Computed values

Formula  Symmetry  Method  Remark  Result
cubic CoAlSi  F-43m  r²SCAN  -  volume of the unit cell (Z = 4) 162.2 Å³; volume per atom 13.52 Å³
tetragonal Ca2Nb2Ni11Pd  I4/mmm  SevenNet-0 (machine-learned potential)  -  volume of the unit cell (Z = 2) 437.0 Å³
tetragonal Y2PdAg  P4/mmm  LDA  -  volume of the unit cell 84.32 Å³; number of atoms in the cell 4
tetragonal Mo3C2  P4/mbm  r²SCAN+rVV10  -  volume of the unit cell 109.6 Å³; number of formula units Z 2; volume per atom 10.96 Å³
monoclinic MnPd2O6  P2/m  r²SCAN+U  -  volume of the unit cell 196.9 Å³; number of atoms in the cell 18
rhombohedral ZnHfO3  R-3  r²SCAN  -  volume of the unit cell (hexagonal axes, 30 atoms) 345.9 Å³; volume per atom 11.53 Å³
CaP4  P21/c  PET-OMAD-S+D3(BJ) (machine-learned potential)  -  volume of the unit cell (10 atoms) 215.1 Å³
tetragonal RbYTe5  P4bm  r²SCAN+rVV10  -  volume of the unit cell 485.5 Å³; number of formula units Z 2
tetragonal Ru4BiP  P4mm  PBEsol  -  volume of the unit cell (Z = 1) 93.94 Å³
orthorhombic Ta3WMo2  Amm2  SevenNet-0 (machine-learned potential)  -  volume of the unit cell 204.8 Å³; number of formula units Z 2; volume per atom 17.07 Å³
trigonal Hg3S2Se  P3m1  PBEsol  -  volume of the unit cell (Z = 2) 319.9 Å³; volume per atom 26.66 Å³
trigonal Ba3Ga3Si2NbO14  P321  PBEsol  -  volume of the unit cell 324.7 Å³; number of formula units Z 1
orthorhombic MgZnC2N4  I2_12_12_1  PET-OMat-S (machine-learned potential)  -  volume of the unit cell 446.9 Å³; number of formula units Z 4
monoclinic ordered RuNiSi0.5Ge1.5  Pm  PBEsol  -  volume of the unit cell 107.9 Å³; number of atoms in the cell 8
orthorhombic CsCu2Br3  Cmcm  r²SCAN  -  volume of the unit cell (Z = 4) 704.9 Å³
monoclinic La5PbSiO12  C2  HSE06  -  volume of the unit cell 581.2 Å³; number of atoms in the cell 38
orthorhombic Ga2AlP3  Imm2  PBEsol  -  volume of the unit cell 242.7 Å³; number of formula units Z 2
trigonal Ta2TiSiC4  P3m1  HSE06  -  volume of the unit cell (Z = 1) 102.3 Å³; volume per atom 12.79 Å³
hexagonal MoMnIr6  P-6m2  HSE06  not the ground state  volume of the unit cell 112.8 Å³; number of atoms in the cell 8
BaGe7As12  R-3  PBEsol  -  volume of the unit cell (hexagonal axes, 60 atoms) 1424 Å³
NbRhPtZn  F222  SevenNet-0 (machine-learned potential)  -  volume of the unit cell (Z = 4) 247.0 Å³
Cl2O4  P212121  r²SCAN+D4  -  volume of the unit cell (Z = 4) 416.4 Å³
monoclinic CaPb2MoO6  C2/m  HSE06  -  volume of the unit cell (20 atoms) 283.6 Å³
tetragonal Mn5Pt4Au  P4/mmm  r²SCAN  not the ground state  volume of the unit cell (Z = 1) 152.9 Å³; volume per atom 15.29 Å³